First-principles data

According to r²SCAN+rVV10, BeZr6Cl12 (R-3) has a cell volume (hexagonal axes) of 1323 Å³, a number of atoms in the cell of 57 and a volume per atom of 23.21 Å³.
According to MACE-MPA-0 (machine-learned potential), tetragonal Sr2TiZrO6 (P4/mmm, #123) has a cell volume of 135.8 Å³, a number of formula units Z of 1 and a volume per atom of 13.58 Å³.
According to GFN1-xTB (tight binding), orthorhombic Mo3WSe8 (Pmm2, #25) has a cell volume of 236.9 Å³ and a number of formula units Z of 1.
At the DFT (r2SCAN) level, trigonal SrIrIO6 (P312, #149) shows a cell volume (9 atoms) of 128.7 Å³.
At the DFT-LDA level, orthorhombic Si2Ge3C (Imm2, #44) shows a cell volume of 206.0 Å³ and a number of atoms in the cell of 12.
At the DFT (PBE) level, monoclinic sodium carbonate (C2/m, #12) shows a cell volume of 287.3 Å³, a number of formula units Z of 4 and a volume per atom of 11.97 Å³.
According to DFT (r2SCAN), trigonal sodium germanate (P3_1, #144) has a cell volume of 250.2 Å³, a number of formula units Z of 3 and a volume per atom of 13.90 Å³.
At the DFT (PBE) level, monoclinic RbHf2SbS3 (Pm, #6) shows a cell volume (Z = 1) of 204.3 Å³.